{"formula": "CdO6OsPb2", "sg": "No. 14", "xc": "DFT-HSE06", "calculated gap of one spin [eV]": 2.01}
{"formula": "Ti-terminated TiB2 (0001)/Ba (110) interface", "xc": "r2SCAN+rVV10", "work of separation [J/m²]": 1.98, "work of adhesion (at most twice the metal's surface energy) [J/m²]": 0.80, "contact angle [degrees]": 0, "spacing [Å]": 2.99}
{"formula": "CuLaTe2", "sg": "No. 62", "xc": "DFT-r2SCAN", "electronic permittivity by r2SCAN": 11.56}
{"formula": "In3Pt2Sr", "sg": "No. 63", "xc": "DFT-r2SCAN", "resistivity times mean free path along worst axis [×10⁻¹⁶ Ω m²]": 33.1}
{"formula": "C15 Co2Gd(1 0 0) slab", "xc": "DFT-r2SCAN", "surface energy [J/m2]": 1.5}
{"formula": "Ge3As2P", "sg": "C2/m", "xc": "HSE06+SOC", "undoped conductivity over relaxation time (600 K) [×10¹⁸ per Ω m s]": 0.00062, "undoped conductivity over relaxation time (900 K) [×10¹⁸ per Ω m s]": 0.028}
{"formula": "Mo5Ta", "sg": "No. 10", "case": "+1% axial strain in the [100] direction", "xc": "CHGNet 0.3.0 (machine-learned potential)", "lowest optical phonon at the zone centre (negative if imaginary) [cm⁻¹]": 61.84}
{"formula": "ordered MoAs0.5P1.5", "sg": "No. 8", "xc": "DFT-r2SCAN", "electrons per atom (filled shells, Mo 4d)": 5.5, "band centre from the Fermi level (filled shells, Mo 4d) [eV]": -3.08, "electrons per atom (filled shells, As 4s)": 1.6, "band centre from the Fermi level (filled shells, As 4s) [eV]": -11.51, "electrons per atom (filled shells, As 4p)": 3.3, "band centre from the Fermi level (filled shells, As 4p) [eV]": -4.07}
{"formula": "Cu2ZnSiSSe3", "sg": "Cm", "xc": "LMBJ", "hole mass (harmonic mean over directions) [m_e]": 0.592}
{"formula": "As2BaTe4", "sg": "No. 166", "xc": "r2SCAN+rVV10", "hole mass (harmonic mean over directions) [m_e]": 0.300}
{"formula": "AgCuZn2", "sg": "No. 225", "xc": "DFT-r2SCAN", "magnetic moment [μB/atom]": 0.0}
{"formula": "BeTe2Zn", "sg": "No. 122", "case": "temperature: 300", "xc": "r2SCAN+rVV10", "lattice thermal conductivity along c at 300 K by the Boltzmann equation in r2SCAN [W/(m K)]": 15.94, "rise in the lattice thermal conductivity in r2SCAN with dispersion forces at 300 K with one isotope of each element [%]": 6.0}
{"formula": "NbTi2Zn", "sg": "No. 123", "xc": "DFT-r2SCAN", "nearest neighbours (Ti–Zn) [Å]": 2.79, "nearest neighbours (Ti–Nb) [Å]": 2.80}
{"formula": "TiSi2 (021) [Cmcm] on a MoO3 (100) [Pnma] substrate", "xc": "r2SCAN+rVV10", "shortest distance across [Å]": 1.64, "interface dipole [eV]": -1.51}
{"formula": "AuNiPSr", "sg": "No. 129", "xc": "DFT-r2SCAN", "permittivity at 633 nm (ε1)": -4.4, "permittivity at 633 nm (ε2)": 8.3}
{"formula": "Mg5Rh6Si", "sg": "No. 65", "xc": "DFT-r2SCAN", "electrons per atom (filled shells, Rh 4d)": 8.8, "band centre from the Fermi level (filled shells, Rh 4d) [eV]": -2.09, "electrons per atom (filled shells, Si 3p)": 2.9, "band centre from the Fermi level (filled shells, Si 3p) [eV]": -4.10}